Computed values

When monoclinic Ag2Ga2STe3 in C2, monoclinic (at 3 GPa) is calculated with DFT-PBEsol, the softest optical mode frequency at q = 0 (negative if unstable) is 31.46 cm-1.
We ran hybrid DFT (HSE06) on tetragonal AgAuCu2Sn2 in I4mm, tetragonal and found that its softest optical mode frequency at q = 0 (negative if unstable) is 54.22 cm-1.
We ran BEEF-vdW on rhombohedral Al2AsIn3Sb4 in R3m, rhombohedral and found that its softest optical mode frequency at q = 0 (negative if unstable) is 23.80 cm-1.
When orthorhombic Mo3Ni2Pt in Cmmm, orthorhombic is calculated with SevenNet-0 (machine-learned potential) (remark: doubtful: it relaxed to a cell whose proportions differ from the given one's by over 8%), the softest optical mode frequency at q = 0 (negative if unstable) is 82.17 cm-1.
We ran DFT-PBEsol on orthorhombic HfO8Zr3 in C222, orthorhombic and found that its softest optical mode frequency at q = 0 (negative if unstable) is 114.3 cm-1, its mean high-frequency relative permittivity is 4.404, its average lattice thermal conductivity at 300 K is 10.06 W m⁻¹ K⁻¹, its direction-averaged lattice contribution to the thermal conductivity at 300 K with every element isotopically pure is 10.12 W m⁻¹ K⁻¹ and its long-wavelength index of refraction (isotropic average) is 2.099.
We ran DFT (r2SCAN) on monoclinic CuGaO4Sn2 in C2/m, monoclinic and found that its softest optical mode frequency at q = 0 (negative if unstable) is 82.62 cm-1, its mean high-frequency relative permittivity is 7.712 and its long-wavelength index of refraction (isotropic average) is 2.777.
When rhombohedral Ca4S3 in R-3m, rhombohedral is calculated with DFT-PBEsol, the softest optical mode frequency at q = 0 (negative if unstable) is 73.48 cm-1.
We ran DFT (r2SCAN) on monoclinic Cd3N2 in C2/m, monoclinic and found that its softest optical mode frequency at q = 0 (negative if unstable) is 40.33 cm-1.